Calculated properties

Th2H2TeS2 (R-3m)
functional: r2SCAN shifted to the HSE06 gap + spin-orbit coupling
refractive index at long wavelengths: 2.73
electronic permittivity: 7.43
refractive index at 589 nm: 2.95
birefringence at long wavelengths: 0.048
birefringence at 589 nm: 0.031
Abbe number: 9.8

CsBiSeS (R3m)
functional: r2SCAN+rVV10 shifted to the HSE06 gap
refractive index at long wavelengths: 2.82
electronic permittivity: 7.97
refractive index at 589 nm: 3.22
birefringence at long wavelengths: 0.230
birefringence at 589 nm: 0.393
onset of direct absorption at 1 per μm: 2.46 eV

BiPaS4 (C2/m)
functional: r2SCAN+rVV10 shifted to the HSE06 gap
refractive index at long wavelengths: 2.73
electronic permittivity: 7.44
refractive index at 589 nm: 2.97
birefringence at long wavelengths: 0.510
birefringence at 589 nm: 0.664
onset of direct absorption at 1 per μm: 2.87 eV

FeBr3 (P1)
functional: r2SCAN+U+rVV10 shifted to the HSE06 gap
refractive index at long wavelengths: 2.03
electronic permittivity: 4.12
refractive index at 589 nm: 2.23
birefringence at long wavelengths: 0.190
birefringence at 589 nm: 0.307
onset of direct absorption at 1 per μm: 2.69 eV